Within HSE06 hybrid DFT, the (0001) surface of BiAsSe3 (space group R3m) (ending in Se over As, from the bulk band edges) is found to have a surface ionization energy of 5.72 eV.
Within r2SCAN meta-GGA, hexagonal VNb<sub>4</sub>S<sub>8</sub> (space group #194) is found to have a plasma frequency of 1.91 eV, an rms Fermi velocity ⟨v_F²⟩^(1/2) of 2.59 ×10⁵ m/s, a ρ<sub>0λ</sub> product of 37.4 ×10⁻¹⁶ Ω m², a min. plasma freq. of 1.01 eV, a highest plasma frequency ω<sub>p</sub> in any direction of 2.22 eV and a ρλ product along the best axis of 28.4 ×10⁻¹⁶ Ω m².
orthorhombic SnIn<sub>2</sub>TeO<sub>8</sub> (space group #65) was studied in r2SCAN meta-GGA, where its energy above the convex hull equals 49 meV per atom, its cohesive energy (E<sub>coh</sub>) equals 4.36 eV per atom, its ρ<sub>calc</sub> equals 6.75 g/cm3 and its ΔH<sub>f</sub> (incl. SOC) equals -1.595 eV per atom.
Within DD-RSH-CAM, Li on Be's site in Be2SnGeAs4 (space group I-4) (site 2c at 0 0.5 0.25) is found to have a transition level ε(0/-) measured from the VBM of 0.03 eV and a transition level ε(0/-) measured down from the CBM of 1.27 eV.
Within r2SCAN+rVV10, monoclinic ZnPb<sub>2</sub>O<sub>2</sub>I<sub>2</sub> (space group #12) is found to have a calculated bandgap of 2.57 eV.
Within r2SCAN meta-GGA, orthorhombic AlNi<sub>2</sub>Sc<sub>2</sub> (space group #71) (remark: metallic, and in good metals electrons carry most of the heat) is found to have a B/G ratio of 2.65, a speed of sound (longitudinal) of 6.01 km/s, a transverse sound velocity of 3.01 km/s, a v<sub>m</sub> of 3.38 km/s, a T<sub>Debye</sub> of 399 K and a minimum phonon thermal conductivity of 1.1 W m-1 K-1.
hexagonal molybdenum phosphide (MoP) (space group #187) was studied in r2SCAN meta-GGA, where its ρ<sub>calc</sub> equals 7.31 g/cm3, its energy above the convex hull of competing phases equals -114 meV per atom, its cohesive energy (E<sub>coh</sub>) equals 5.22 eV per atom and its DOS at E<sub>F</sub> equals 0.37 per eV per atom. When MoP (P-6m2) is measured, the density is 7.5 g/cm³.
TaPd2 on H-terminated diamond(001) was studied in r2SCAN meta-GGA, where its interfacial energy equals 1.87 J/m2.
Within DFT (PBEsol), the (11-20) surface of hexagonal iridium monoboride (IrB) (space group #187) is found to have a surface formation energy of 2.51 J/m2.
Within r2SCAN, at 300 K with vibrations, hexagonal V<sub>3</sub>NaO<sub>6</sub> (space group #176) is found to have a V(300 K) from r2SCAN with phonon contributions of 10.68 Å³/atom.
PdCuAu6 (space group P4/mmm) was studied in r2SCAN meta-GGA, where its ħω_p (intraband, unscreened) equals 7.38 eV, its first (lowest) plasmon energy equals 23.67 eV, its −ε′/ε″ (633 nm) equals 0.80, its fraction of incident sunlight absorbed by an opaque specimen equals 28 %, its light transmittance τ<sub>v</sub> of a 10 nm layer equals 38 % and its hyperbolic window width equals 0.00 eV.
Within r2SCAN meta-GGA, tetragonal Ag<sub>3</sub>Mg<sub>2</sub> (space group #139) is found to have a formation energy per atom of -0.17 eV per atom.
Within r2SCAN meta-GGA, monoclinic Sn<sub>2</sub>RhCa<sub>8</sub> (space group #12) (remark: metallic, and in good metals electrons carry most of the heat) is found to have a B/G ratio of 1.68, a speed of sound (longitudinal) of 4.14 km/s, a transverse sound velocity of 2.38 km/s, a v<sub>m</sub> of 2.65 km/s, a T<sub>Debye</sub> of 252 K and a minimum phonon thermal conductivity of 0.51 W m-1 K-1.
monoclinic PuCs<sub>3</sub>F<sub>7</sub> (space group #8) was studied in r2SCAN+U, where its net magnetization equals 0.36 Bohr magnetons per atom.
Within r2SCAN meta-GGA, the (010) surface of KNbO3 (space group Amm2) (ending in half a plane of O over KNbO, from the bulk band edges) is found to have a CBM depth below vacuum of 4.32 eV.
The point defect H<sub>i</sub> in orthorhombic strontium zirconate (space group #62) was studied in r2SCAN with HSE06 band edges, where its transition level ε(+/-) measured from the VBM equals 4.10 eV and its transition level ε(+/-) measured down from the CBM equals 1.22 eV.